compound & space group & method & remark & net magnetic moment per formula unit [μB] \\
\hline
SnCdNiSr$_{6}$ & Immm & DFT (r2SCAN) & - & 0.08 \\
FeCeSrBaO$_{6}$ & F$\bar{4}$3m & DFT (PBEsol) & - & 2.0 \\
Sn$_{3}$TiHf$_{4}$O$_{16}$ & P2 & DFT (r2SCAN) & - & 0.00 \\
cubic PbVO3 & Pm-3m & DFT (PBEsol) & - & 0.37 \\
Ag$_{3}$Mg$_{4}$NaSb$_{4}$ & P$\bar{4}$3m & r²SCAN+rVV10 & - & 0.00 \\
HfZr2N2Te & P63/mmc & DFT (r2SCAN) & - & 0.00 \\
Cu$_{3}$Ra$_{2}$O$_{4}$Br$_{2}$ & I4/mmm & rev-vdW-DF2 & the magnetic order is undecided & 0.61 \\
L12-ordered Pt$_{3}$Co & - & HSE06+D3 & - & 3.27 \\
PaCrLi$_{2}$Se$_{4}$ & P2/m & DFT (r2SCAN) & - & 5.00 \\
Ni$_{2}$Ag$_{3}$Li$_{2}$F$_{10}$ & I4/mmm & r²SCAN+U & the magnetic order is undecided & 1.00 \\
In$_{2}$BaGe$_{2}$As$_{2}$ & Cmcm & r²SCAN+rVV10 & - & 0.00 \\
CoMnV$_{2}$ & P4/mmm & vdW-DF-cx & - & 1.34 \\
Mn3Ni2 & Immm & DFT (PBEsol) & doubtful; another spin order may be lower & 0.86 \\
MoPb$_{12}$RbS$_{14}$ & R$\bar{3}$ & r²SCAN+rVV10 & the magnetic order is undecided & 3.00 \\
Sr$_{3}$Cs$_{2}$Br$_{8}$ & C2/m & r²SCAN+rVV10 & - & 0.00 \\
AlFe$_{3}$TiSc & P6$_{3}$mc & DFT (r2SCAN) & - & 3.83 \\
Nb$_{2}$Sc$_{6}$C$_{5}$ & R$\bar{3}$m & DFT-LDA & - & 0.00 \\
Th$_{3}$Bi$_{2}$Y$_{2}$O$_{12}$ & I4/mmm & r²SCAN+rVV10 & - & 0.00 \\
Ta$_{2}$Sr$_{3}$O$_{8}$ & C2/c & hybrid DFT (HSE06) & - & 0.00 \\
FeCo & Fd-3m & DFT (r2SCAN) & - & 4.7 \\
Al2GeTe & I-42d & HSE06+D3 & - & 0.00 \\
Ir$_{3}$MnSi$_{2}$ & P2$_{1}$/m & DFT (r2SCAN) & - & 0.00 \\
ScCuTe & P4/nmm & r²SCAN+rVV10 & - & 0.00 \\
ScOs3B4 & P63/m & DFT (r2SCAN) & - & 0.00 \\